{"formula": "KAgPtO2", "sg": "Cmcm, no. 63", "xc": "HSE06", "cell volume V [Å³]": 334.2, "number of formula units Z": 4}
{"formula": "Ag2GeS3", "sg": "Cmc21, no. 36", "xc": "r²SCAN", "unit cell volume (Z = 4) [Å³]": 536.6, "volume per atom [Å³]": 22.36}
{"formula": "InSb", "sg": "Imm2", "xc": "PBEsol", "unit cell volume [Å³]": 106.8, "number of formula units Z": 2}
{"formula": "AuIn2", "sg": "P-3m1, no. 164", "xc": "PBEsol", "unit-cell volume [Å³]": 67.15, "number of atoms in the cell": 3}
{"formula": "rhombohedral Bi", "sg": "R-3m, no. 166", "xc": "PET-OMat-S (machine-learned potential)", "volume of the conventional unit cell (hexagonal axes, 6 atoms) [Å³]": 220.1}
{"formula": "TiVCoAl", "sg": "F-43m, no. 216", "xc": "PBEsol", "cell volume (Z = 4) [Å³]": 212.2, "volume per atom [Å³]": 13.26}
{"formula": "Zr4AuIn", "sg": "P2/m", "xc": "HSE06", "conventional cell volume [Å³]": 129.9, "number of formula units Z": 1}
{"formula": "YAlSi", "sg": "P4/nmm, no. 129", "xc": "r²SCAN", "unit cell volume (6 atoms) [Å³]": 117.0}